With r2SCAN meta-GGA, we obtain for C₃Sr₂ (I4̄3d) (remark: only rough, in a semimetal) an ωp,mid/ωp,max (principal values) of 1. Calculations on EuAuIn2 (Cmcm) with r2SCAN meta-GGA yield an imaginary part of the interband dielectric function at 0.5 eV of 47, an imaginary part of the interband dielectric function at 0.75 eV of 45, an imaginary part of the interband dielectric function at 1 eV of 38, an imaginary part of the interband dielectric function at 1.25 eV of 28, an imaginary part of the interband dielectric function at 1.5 eV of 24 and an imaginary part of the interband dielectric function at 2 eV of 22.